DFT results

We ran DFT (LDA) on L21 AlPd2Sc and found that its unit cell volume is 243.2 Å³ and its number of formula units Z is 4.
We ran DFT-r2SCAN on KCsH2 (R3m) and found that its unit cell volume (hexagonal axes, 12 atoms) is 322.6 Å³.
When GaZnTi6 (Pm-3) is calculated with BEEF-vdW, the unit cell volume (8 atoms) is 129.9 Å³.
When La2Sc2Si2N (I4/mmm) is calculated with PET-MAD-S 1.6 (machine-learned potential), the cell volume (Z = 2) is 303.7 Å³.
We ran DFT-PBEsol on NiAs-type nickel(II) telluride and found that its unit cell volume is 70.80 Å³ and its number of formula units Z is 2.
When PbSrSe2 (P4/mmm) is calculated with r2SCAN0, the unit cell volume is 119.4 Å³, the number of atoms in the cell is 4 and the volume per atom is 29.86 Å³.
When HfPtGe (Pnma) is calculated with DFT-r2SCAN, the unit cell volume (Z = 4) is 201.5 Å³ and the volume per atom is 16.79 Å³.
We ran r2SCAN+U on Cu2BiF6 (P-1) and found that its cell volume is 240.5 Å³ and its number of formula units Z is 2.
When PbHgBaSe3 (P-6) is calculated with PBE+rVV10L, the cell volume is 240.3 Å³ and the number of atoms in the cell is 6.
We ran Stillinger-Weber (force field) on mercury sulfide (HgS) (P6_3mc) and found that its conventional cell volume is 301.6 Å³ and its number of atoms in the cell is 12.
We ran DFT-r2SCAN on beta-diplatinum silicide and found that its cell volume V (9 atoms) is 131.1 Å³.
We ran DFT-PBEsol on Sm2O2Te (I4/mmm) and found that its unit-cell volume (10 atoms) is 197.6 Å³.
We ran rVV10 on manganese metasilicate clinopyroxene and found that its unit cell volume (Z = 8) is 474.8 Å³ and its volume per atom is 11.87 Å³.
We ran PET-OMAD-S (machine-learned potential) on CaMg2AsBi (P3m1) and found that its cell volume (Z = 1) is 130.5 Å³ and its volume per atom is 26.10 Å³.
When IrNp3Rb2O12 (P1) is calculated with r2SCAN+U, the unit-cell volume (Z = 1) is 318.2 Å³ and the volume per atom is 17.68 Å³.
We ran DFT-r2SCAN on Sr2TeSe (R-3m) and found that its unit-cell volume (hexagonal axes, 12 atoms) is 409.9 Å³ and its volume per atom is 34.16 Å³.